With DFT-r2SCAN, we obtain for Zr3Rh2Cu (space group Cmmm) a mean Bader charge (Zr) of 1.49 e, a mean Bader charge (Rh) of -1.70 e and a mean Bader charge (Cu) of -1.08 e.